Calculated properties

Mn5Si3-type Y$_{5}$Si$_{3}$ by r²SCAN with the coupling to phonons => γ (r2SCAN, with SOC correction if any) 12.68 mJ/(mol K²) [measured: Sommerfeld coefficient 22.16 mJ/(mol K²) (low-temperature specific heat)]